Calculations on MoO2 (Pnma) with HSE06 yield a unit cell volume of 383.8 Å³ and a number of atoms in the cell of 36.

With PBE, we obtain for LiSrBi (P6_3/mmc) a unit cell volume (Z = 2) of 179.5 Å³ and a volume per atom of 29.92 Å³.